Task: estimate the r2SCAN result for tetragonal V5Ga4 (No. 139).
Answer: L* 79, color coordinate a* -1, CIELAB b* (+ yellow, − blue) 2 and CIELAB chroma 2

Task: estimate the r2SCAN+U result for the 4H-SrMnO3(10-12) surface (No. 194).
Answer: surface energy per unit area 1.33 J/m^2

Task: estimate the r2SCAN result for a neutral Al vacancy in AlRuO4 (P21/c).
Answer: total magnetic moment change ΔM upon vacancy formation 0.00 Bohr magnetons

Task: estimate the r2SCAN result for the Hf2AlN MAX phase(10-11) surface.
Answer: E_vac − E_F 3.97 eV

Task: estimate the r2SCAN+rVV10 result for the (110) surface of Mn2AlSi (P4/mmm) (4.1 Å film).
Answer: surface energy per unit area 1.33 J/m^2

Task: estimate the PET-OMat-S (machine-learned potential) result for PdIn4 (I41/a).
Answer: ΔH_f -0.22 eV per atom

Q: What does r2SCAN with HSE06 band edges give for dysprosium incorporated on the zirconium sublattice (Dy_{Zr}) in cubic Mg6ZrO8 (No. 225) (Δμ at the growth limit of lowest defect ΔH_f) (remark: further charges may be stable; The perfect crystal gains by a distortion that a defect or a carrier set off in another calculation, so it is probably unstable at 0 K, and these numbers are for the undistorted form)?
A: The energy of formation for net charge 0 with the electron chemical potential at the VBM is 2.94 eV and the energy of formation for net charge -1 with the electron chemical potential at the VBM is 4.72 eV.

Task: estimate the r2SCAN result for monoclinic Ba2MgIn3 (No. 8) (at 1 GPa).
Answer: lowest ω_opt(Γ) (< 0 if imaginary) 58.94 cm⁻¹